formula, space group, system, theory, result
monoclinic YNbO4, P2/c, P = 5 GPa, r2SCAN, longest distance from O to its first shell of neighbours 1.950 Å; change in volume -2.926 %
α-PbO2, Pbcn, P = 4 GPa, r2SCAN, longest distance from O to its first shell of neighbours 2.231 Å; change in volume -3.206 %
triclinic C14H14N4O4, P-1, P = 4 GPa, r²SCAN+D3(BJ), longest distance from O to its first shell of neighbours 1.224 Å; change in volume -15.01 %
orthorhombic BaPbHf2O6, Pmm2, -, PBEsol, longest distance from O to its first shell of neighbours 2.131 Å